larnite (Ca$_{2}$SiO$_{4}$) by a learned potential, harmonic, on a structure that the potential relaxed and DFT didn't → edge ratio ν$_{high}$/ν$_{low}$ of the lowest-lying vibrational band gap predicted by an ML potential (1 for a gapless spectrum) 1.06, MLIP zero-point energy E$_{ZPE}$ 77.1 meV per atom, vibrational entropy at 298 K by a learned potential 123.9 J/(mol K) [experiment: standard entropy 127.6 J/(mol K) (β (larnite), 298.15 K)]
Nb3S2 in I4/mmm by a learned potential, harmonic, at constant volume, without any electrons' part, on a structure that the potential relaxed and DFT didn't → harmonic heat capacity at 298 K by a learned potential 113.0 J/(mol K)
MnPO$_{4}$ in C2/c, #15 by r2SCAN+U → phonon entropy at 50 K 3.6 J/(mol K), phonon entropy at 100 K 18.0 J/(mol K), phonon entropy at 200 K 54.0 J/(mol K), phonon entropy at 298 K 87.6 J/(mol K), phonon entropy at 600 K 167.4 J/(mol K), phonon entropy at 1000 K 237.0 J/(mol K)
Ca2CoF6 in P21/c by r2SCAN+U → phonon entropy at 50 K 14.4 J/(mol K), phonon entropy at 100 K 55.8 J/(mol K), phonon entropy at 200 K 146.7 J/(mol K), phonon entropy at 298 K 219.6 J/(mol K), phonon entropy at 600 K 365.4 J/(mol K), phonon entropy at 1000 K 477.0 J/(mol K)
ZnAlSb$_{2}$ in I-42d, #122 by r2SCAN+rVV10 → energy above the convex hull 108 meV per atom, cohesive energy (E$_{coh}$) 2.79 eV per atom, DOS at E$_{F}$ 0.59 per eV per atom, Sommerfeld constant without mass enhancement 5.52 mJ/(mol K²), D$_{calc}$ 4.93 g/cm^3, formation enthalpy with spin-orbit coupling -0.049 eV per atom
CaAl$_{2}$Ge$_{2}$O$_{8}$ in P-3, #147 by r2SCAN → phonon entropy at 50 K 13 J/(mol K), phonon entropy at 100 K 53 J/(mol K), phonon entropy at 200 K 144 J/(mol K), phonon entropy at 298 K 225 J/(mol K), phonon entropy at 600 K 407 J/(mol K), phonon entropy at 1000 K 560 J/(mol K)
IrRuO$_{4}$ in P-42$_{1}$m, #113, 2/2 SL by PBEsol+DMFT → linear specific heat coefficient γ 10.200 mJ/(mol K²)
TiAs$_{2}$ in C2/m, #12 by r2SCAN → energy above the convex hull 56 meV per atom, cohesive energy (E$_{coh}$) 4.13 eV per atom, DOS at E$_{F}$ 0.33 per eV per atom, Sommerfeld constant without mass enhancement 2.37 mJ/(mol K²), D$_{calc}$ 6.26 g/cm^3
InPuOS$_{2}$ in P4/nmm, #129 by r2SCAN → energy above the convex hull 0.0 meV per atom, cohesive energy (E$_{coh}$) 4.83 eV per atom, DOS at E$_{F}$ 0.41 per eV per atom, Sommerfeld constant without mass enhancement 4.85 mJ/(mol K²), D$_{calc}$ 7.52 g/cm^3, formation enthalpy with spin-orbit coupling -1.950 eV per atom
IrCo4Pt in C2 by PBEsol+DMFT → linear specific heat coefficient γ 65.40 mJ/(mol K²)
PrAg2Si2 in I4/mmm by r2SCAN → energy above the convex hull 0.0 meV per atom, DOS at E$_{F}$ 0.22 per eV per atom, Sommerfeld constant without mass enhancement 2.65 mJ/(mol K²), D$_{calc}$ 7.09 g/cm^3
RuRh$_{2}$Pt$_{6}$ in C2/m, #12 by r2SCAN → energy above the convex hull 32 meV per atom, cohesive energy (E$_{coh}$) 5.69 eV per atom, DOS at E$_{F}$ 1.49 per eV per atom, Sommerfeld constant without mass enhancement 31.59 mJ/(mol K²), D$_{calc}$ 18.4 g/cm^3, formation enthalpy with spin-orbit coupling 0.003 eV per atom
SrTaO$_{3}$ in Pnma, #62 by r2SCAN → heat capacity at constant volume (50 K) 22.5 J/(mol K), heat capacity at constant volume (100 K) 51.0 J/(mol K), heat capacity at constant volume (200 K) 84.5 J/(mol K), heat capacity at constant volume (298 K) 101.0 J/(mol K), heat capacity at constant volume (600 K) 117.5 J/(mol K), heat capacity at constant volume (1000 K) 122.0 J/(mol K)
Sr$_{2}$Pd$_{21}$As$_{6}$ in Fm-3m, #225 by r2SCAN → energy above the convex hull 0.0 meV per atom, cohesive energy (E$_{coh}$) 4.17 eV per atom, DOS at E$_{F}$ 0.28 per eV per atom, Sommerfeld constant without mass enhancement 18.9 mJ/(mol K²), D$_{calc}$ 9.80 g/cm^3
amorphous Zr$_{0.75}$Al$_{0.13}$Si$_{0.12}$O$_{x}$ by r2SCAN+rVV10 (remark: a learned potential made the glass) → S$_{vib}$(300 K) 2.09 k_B per atom, zero-point energy 75.2 meV per atom
amorphous Al54La46 oxynitride with 5% N by r2SCAN+rVV10 (remark: a learned potential made the glass) → S$_{vib}$(300 K) 2.38 k_B per atom, zero-point energy 72.0 meV per atom
Sn$_{2}$V$_{2}$SSe$_{7}$ in P3m1, #156, lattice parameters set to Ti$_{2}$V$_{2}$SSe$_{7}$ values by PBEsol+DMFT → linear specific heat coefficient γ 29.22 mJ/(mol K²)
YPtGe in Pnma by r2SCAN → heat capacity at constant volume (50 K) 29.4 J/(mol K), heat capacity at constant volume (100 K) 54.9 J/(mol K), heat capacity at constant volume (200 K) 68.7 J/(mol K), heat capacity at constant volume (298 K) 72.0 J/(mol K), heat capacity at constant volume (600 K) 74.1 J/(mol K), heat capacity at constant volume (1000 K) 74.7 J/(mol K)
Rb$_{4}$IrO$_{6}$ in R-3c, #167 by r2SCAN → energy above the convex hull 22 meV per atom, cohesive energy (E$_{coh}$) 3.71 eV per atom, DOS at E$_{F}$ 0.26 per eV per atom, Sommerfeld constant without mass enhancement 6.8 mJ/(mol K²), D$_{calc}$ 4.93 g/cm^3, formation enthalpy with spin-orbit coupling -1.255 eV per atom
KMgTiCl$_{6}$ in C2/c, #15 by r2SCAN+U+rVV10 → phonon entropy at 50 K 44.1 J/(mol K), phonon entropy at 100 K 115.2 J/(mol K), phonon entropy at 200 K 231.3 J/(mol K), phonon entropy at 298 K 312.3 J/(mol K), phonon entropy at 600 K 462.6 J/(mol K), phonon entropy at 1000 K 576.0 J/(mol K)
MnRu$_{4}$Ge$_{3}$ in I4/mmm, #139 by r2SCAN → energy above the convex hull 44 meV per atom, cohesive energy (E$_{coh}$) 5.27 eV per atom, DOS at E$_{F}$ 0.43 per eV per atom, Sommerfeld constant without mass enhancement 8.00 mJ/(mol K²), D$_{calc}$ 10.41 g/cm^3
Ti$_{4}$CuGa$_{5}$ in P4/m, #83 by r2SCAN → energy above the convex hull 25 meV per atom, cohesive energy (E$_{coh}$) 4.13 eV per atom, DOS at E$_{F}$ 0.59 per eV per atom, Sommerfeld constant without mass enhancement 13.9 mJ/(mol K²), D$_{calc}$ 6.65 g/cm^3
YVSn in P4/nmm, #129 by r2SCAN → energy above the convex hull 112 meV per atom, cohesive energy (E$_{coh}$) 4.48 eV per atom, DOS at E$_{F}$ 0.93 per eV per atom, Sommerfeld constant without mass enhancement 6.54 mJ/(mol K²), D$_{calc}$ 6.12 g/cm^3, formation enthalpy with spin-orbit coupling -0.464 eV per atom
NaBC$_{6}$H$_{3}$F$_{5}$ in P2$_{1}$, #4 by r2SCAN+rVV10 → heat capacity at constant volume (50 K) 45 J/(mol K), heat capacity at constant volume (100 K) 91 J/(mol K), heat capacity at constant volume (200 K) 158 J/(mol K), heat capacity at constant volume (298 K) 206 J/(mol K), heat capacity at constant volume (600 K) 296 J/(mol K), heat capacity at constant volume (1000 K) 347 J/(mol K)
TaNi6In in P4/mmm by PBEsol+DMFT → linear specific heat coefficient γ 3.216 mJ/(mol K²)
1T-PdSe2 in P-3m1, started as C2/m by PBEsol+DMFT → linear specific heat coefficient γ 2.973 mJ/(mol K²)
V3IrGaTe8 in R3m by PBEsol+DMFT → linear specific heat coefficient γ 96.28 mJ/(mol K²)
LaLu$_{2}$N$_{3}$ in R-3m, #166 by PET-MAD, harmonic, at constant volume, on a structure that the potential relaxed and DFT didn't → harmonic heat capacity at 298 K by a learned potential 126.0 J/(mol K)
GdPd$_{2}$Si in Pnma, #62 by r2SCAN → energy above the convex hull 0.0 meV per atom, cohesive energy (E$_{coh}$) 5.18 eV per atom, DOS at E$_{F}$ 0.40 per eV per atom, Sommerfeld constant without mass enhancement 3.76 mJ/(mol K²), D$_{calc}$ 9.28 g/cm^3
LaAu$_{2}$GaSi in P4/nmm, #129 by r2SCAN → energy above the convex hull 0.0 meV per atom, cohesive energy (E$_{coh}$) 4.41 eV per atom, DOS at E$_{F}$ 0.35 per eV per atom, Sommerfeld constant without mass enhancement 4.15 mJ/(mol K²), D$_{calc}$ 10.39 g/cm^3, formation enthalpy with spin-orbit coupling -0.784 eV per atom
La2Pd6In in P-3m1 by PBEsol+DMFT → linear specific heat coefficient γ 6.273 mJ/(mol K²)
Ca2Co in Pnma by r2SCAN+rVV10 → energy above the convex hull 131 meV per atom, cohesive energy (E$_{coh}$) 3.01 eV per atom, DOS at E$_{F}$ 0.83 per eV per atom, Sommerfeld constant without mass enhancement 5.91 mJ/(mol K²), D$_{calc}$ 2.57 g/cm^3